formula  space group  case  method  remark  result
P4̄2₁c Pd₄S (110)/P6₃mc BeO (101̄0) interface  -  -  r2SCAN+rVV10 with HSE06 band edges  this method failed a lab check: a barrier's change between two metals on one substrate  n-type SBH 5.65 eV; p-type SBH 3.94 eV
F5 Fr2 Ti1  Pmmm  -  HSE06  -  largest magnitude of the magnetisation integrated over one Ti-centred atomic sphere 0.71 μ_B
Pa1 Po3 Tl2  C2/m  -  r2SCAN+rVV10  -  shortest Pa–Po bond length 3.16 angstrom; shortest Tl–Po bond length 3.37 angstrom
Cd1 Ga1 Ge1 In1 N4  Pc  -  r2SCANh  -  static dielectric constant 10.8
Co6 Hf1 Sc4 Ti1  I4/mmm  -  r2SCAN  doubtful; without LO-TO splitting  top zone-centre optical mode 295 cm-1
Fe1 Pt1 Rh1  P4/nmm  -  PBEsol+DMFT  -  calculated E_gap 0.00 eV
KCrSe2  R-3m  -  r2SCAN  without LO-TO splitting  top zone-centre optical mode 269 cm-1
tetragonal STO  -  Si hopping between interstitial positions, q=+4  HSE06  -  E_mig for 3D diffusion 1.47 eV
C4 V3  Immm  on the lattice of V3B4  PET-OMAD-S (machine-learned potential)  -  lowest optical phonon frequency at Γ (imaginary shown as negative) -74.76 cm-1
Fm3̄m BaF₂ (111)/R3̄m Sb₂Te₃ (0001) heterostructure, coincidence cell 2  -  -  r2SCAN+rVV10 with HSE06 band edges  -  VBO (film − the substrate) -4.44 eV; CBO (film − the substrate) 4.19 eV
Cd1 P1 Sb1 Sn1  Cc  -  r2SCAN+rVV10  -  cadmium phonon band centre 97 cm-1; tin phonon band centre 129 cm-1; antimony phonon band centre 121 cm-1; phosphorus phonon band centre 275 cm-1
Ta3W4N7  P-6m2  -  r2SCAN  -  ΔEf -0.64 eV/atom